First-principles data

formula; symmetry; theory; result
Ni7Ti3; C2/m; r2SCAN; "unscreened Drude plasma energy 2.25 eV; smallest principal Drude plasma energy ħω_p 1.13 eV; lowest bulk plasmon energy 12.99 eV; solar absorptance at zero transmittance 40 %; visible light transmittance of a 10 nm film 11 %; energy width ΔE of the hyperbolic window 0.00 eV"
B2Ni8YZr; P6/mmm; r2SCAN; "unscreened Drude plasma energy 3.41 eV; smallest principal Drude plasma energy ħω_p 2.67 eV; lowest bulk plasmon energy 8.88 eV; localized surface plasmon resonance quality factor −ε1/ε2 at 633 nm 0.26; solar absorptance at zero transmittance 35 %; visible light transmittance of a 10 nm film 20 %"
AgLaMnSi2; I-4m2; r2SCAN; "unscreened Drude plasma energy 3.47 eV; smallest principal Drude plasma energy ħω_p 3.39 eV; lowest bulk plasmon energy 14.26 eV; solar absorptance at zero transmittance 51 %; visible light transmittance of a 10 nm film 25 %; energy width ΔE of the hyperbolic window 0.00 eV"
Ir4PdB4; P-1; r2SCAN; "unscreened Drude plasma energy 3.20 eV; smallest principal Drude plasma energy ħω_p 2.61 eV; lowest bulk plasmon energy 23.60 eV; solar absorptance at zero transmittance 50 %; visible light transmittance of a 10 nm film 27 %; energy width ΔE of the hyperbolic window 0.00 eV"
Ca3In9Mg2; Immm; r2SCAN; "unscreened Drude plasma energy 4.40 eV; smallest principal Drude plasma energy ħω_p 4.13 eV; lowest bulk plasmon energy 11.42 eV; localized surface plasmon resonance quality factor −ε1/ε2 at 633 nm 0.10; solar absorptance at zero transmittance 34 %; visible light transmittance of a 10 nm film 14 %"
Au3Ca2CuZn4; P-4m2; r2SCAN; "unscreened Drude plasma energy 5.48 eV; smallest principal Drude plasma energy ħω_p 4.46 eV; lowest bulk plasmon energy 8.56 eV; localized surface plasmon resonance quality factor −ε1/ε2 at 633 nm 1.7; solar absorptance at zero transmittance 22 %; visible light transmittance of a 10 nm film 34 %"
Al7Au3Ce; R-3c; r2SCAN; "unscreened Drude plasma energy 3.05 eV; smallest principal Drude plasma energy ħω_p 1.78 eV; lowest bulk plasmon energy 15.01 eV; solar absorptance at zero transmittance 43 %; visible light transmittance of a 10 nm film 16 %; energy width ΔE of the hyperbolic window 0.00 eV"
Ge3NiY2; Pmm2; r2SCAN; "unscreened Drude plasma energy 3.46 eV; smallest principal Drude plasma energy ħω_p 2.93 eV; lowest bulk plasmon energy 15.45 eV; localized surface plasmon resonance quality factor −ε1/ε2 at 633 nm 0.04; solar absorptance at zero transmittance 47 %; visible light transmittance of a 10 nm film 29 %"
B4YZr; P6/mmm; r2SCAN; "unscreened Drude plasma energy 5.24 eV; smallest principal Drude plasma energy ħω_p 4.82 eV; lowest bulk plasmon energy 19.50 eV; solar absorptance at zero transmittance 51 %; visible light transmittance of a 10 nm film 30 %; energy width ΔE of the hyperbolic window 0.00 eV"
Ga2RhSr2; C2/m; r2SCAN; "unscreened Drude plasma energy 2.96 eV; smallest principal Drude plasma energy ħω_p 1.71 eV; lowest bulk plasmon energy 11.61 eV; localized surface plasmon resonance quality factor −ε1/ε2 at 633 nm 0.41; solar absorptance at zero transmittance 41 %; visible light transmittance of a 10 nm film 33 %"
copper disulphide; R-3m; r2SCAN; "unscreened Drude plasma energy 5.19 eV; smallest principal Drude plasma energy ħω_p 4.83 eV; lowest bulk plasmon energy 2.03 eV; above-plasmon transparency window width 0.00 eV; localized surface plasmon resonance quality factor −ε1/ε2 at 633 nm 1.1; solar absorptance at zero transmittance 44 %"
Ga2LaPt2Zn; P-3m1; r2SCAN; "unscreened Drude plasma energy 5.27 eV; smallest principal Drude plasma energy ħω_p 2.37 eV; lowest bulk plasmon energy 13.72 eV; localized surface plasmon resonance quality factor −ε1/ε2 at 633 nm 0.18; solar absorptance at zero transmittance 38 %; visible light transmittance of a 10 nm film 33 %"